{"compound": "β-Zn3As2O6", "method": "r²SCAN", "bulk-to-shear modulus ratio": 1.87, "longitudinal elastic wave velocity (vl) [km s⁻¹]": 3.60, "shear wave velocity [km s⁻¹]": 2.01, "average sound speed v_avg [km s⁻¹]": 2.24, "Debye temperature [K]": 268, "minimum lattice thermal conductivity κ_min [W/(m K)]": 0.68}